DFT results

Formula & Symmetry & System & Theory & Remark & Result \\
\hline
Rb$_{3}$TbDy$_{2}$O$_{6}$ & C2/m & - & DFT (r2SCAN) & - & formation energy -2.97 eV per atom \\
amorphous B$_{0.78}$C$_{0.13}$H$_{0.09}$ (density 2.095 g/cm³) & - & - & r2SCAN+rVV10 & a learned potential made the glass & Cahill-Watson-Pohl minimum thermal conductivity at T = 300 K 1.9 W/(m·K); Cahill minimum lattice thermal conductivity κ$_{min}$ at high temperature 3.6 W/(m·K); longitudinal sound velocity v$_{l}$ 11.6 km s⁻¹; shear sound velocity 7.21 km s⁻¹ \\
SrCu3Mn4O12 & Im-3 & - & r2SCAN+DMFT at 600 K & - & DMFT magnetic-ion character of the band-edge states (lesser of the two edge values, 0 if there is no gap or a broad band defines it) 14 % \\
Al5O7(OH) & P63mc & - & DFT (r2SCAN) & - & in-plane (ab) electron effective mass 0.40 m0; electron effective mass along c 0.42 m0 \\
LaZn$_{2}$Ga$_{2}$ & I4/mmm & - & DFT (r2SCAN) & - & L* (CIELAB colour) 80; CIELAB red-green coordinate a* 3; b* value 1; C* (CIELAB color) 3 \\
TaI$_{2}$Cl$_{2}$ & Immm & iodine vacancy, 4j, frac. coords. 0.5 0 0.19, atomic μ fixed by the host's decomposition phases & r2SCAN+rVV10 with HSE06 band edges & further charges may be stable & formation energy ΔE$_{f}$ with the Fermi level at the center of the bandgap 1.29 eV \\
RbCaCl$_{3}$ & R3c & neutral calcium-on-rubidium antisite, 40-atom supercell, elemental reference states & MS0 & doubtful: it includes the strain energy of another functional's geometry & E$_{f}$ 1.89 eV \\
CuV$_{6}$O$_{15}$ & P$\bar{1}$ & - & r2SCAN+U & - & spin polarization at E$_{F}$ -99 % \\
La$_{3}$Zn$_{3}$Al$_{8}$ & Immm & - & DFT (r2SCAN) & - & reflectivity at 450 nm 64 %; reflectivity at 550 nm 61 %; reflectivity at 633 nm 62 %; reflectivity at 650 nm 62 % \\
skutterudite Co$_{2}$Ge$_{3}$Te$_{3}$ & R$\bar{3}$ & - & DFT (r2SCAN) & - & mean Bader charge on cobalt atoms -0.10 e; mean Bader charge on germanium atoms 0.28 e; mean Bader charge on tellurium atoms -0.22 e \\
LiBaBO3 & P21/c & - & hybrid DFT (HSE06) & - & calculated band gap 6.15 eV \\
ScOsGe & P$\bar{6}$2m & - & DFT (r2SCAN) & - & interband part of Im ε(ω) at a photon energy of 3 eV 20; interband part of Im ε(ω) at a photon energy of 5 eV 11 \\
C$_{20}$H$_{32}$CdN$_{4}$O$_{6}$S$_{2}$(01$\bar{1}$) & P$\bar{1}$ & outermost layer H (out of C$_{2}$O$_{2}$NH$_{2}$), subsurface H, 2 H (out of NH$_{2}$), C$_{2}$H (out of C$_{3}$H$_{3}$), CH$_{2}$ (out of C$_{3}$H$_{3}$), N (out of NH$_{2}$), 3 H, H, H, C$_{2}$O$_{2}$NH (out of C$_{2}$O$_{2}$NH$_{2}$) and C$_{2}$OH$_{2}$ & r2SCAN+rVV10 & - & directionally averaged tensile surface stress 0.0 N/m \\
Au$_{7}$As & Fm$\bar{3}$m & - & DFT (r2SCAN) & - & DOS at the Fermi level 0.29 per eV per atom \\
Sr$_{6}$Y$_{2}$Ga$_{4}$O$_{15}$ & C2 & - & DFT (r2SCAN) & - & C$_{44}$ 44.5 GPa; C$_{55}$ 59.9 GPa; C$_{66}$ 43.7 GPa; C$_{15}$ -2.6 GPa; C$_{25}$ 5.0 GPa; C$_{35}$ -4.9 GPa \\
film of CaS(100) [Fm$\bar{3}$m] on Ga$_{2}$Se$_{3}$(010) [Cc] & - & - & r2SCAN+rVV10 & - & W$_{sep}$ 0.581 J/m2; smallest cross-interface atomic separation 2.39 Å; interface dipole -1.49 eV \\